Computed values

Q: What does HSE give for Ba<sub>8</sub>CoNb<sub>6</sub>O<sub>24</sub> (P-3m1, No. 164)?
A: The largest sphere-integrated Co moment magnitude is 2.66 Bohr magnetons.

Task: estimate the HSE result for CoPaTe<sub>2</sub> (R3m, No. 160).
Answer: largest sphere-integrated Co moment magnitude 1.30 Bohr magnetons and largest sphere-integrated Pa moment magnitude 0.82 Bohr magnetons